Computed values

Formula; Space group; System; Theory; Result
hexagonal InBi₂; P6/mmm, No. 191; uniaxially strained by +1.6% along [11̄00]; optB88-vdW; "electronic density of states near the Fermi level (within about 0.2 eV) 0.525 states/eV per atom; ⟨v_F⟩ 9.981 10⁵ m/s"
triclinic PdPtSe₂O₆; P1̄, No. 2; uniaxially strained by -1% along [001]; HSE06; calculated VBM–CBM gap 2.56 eV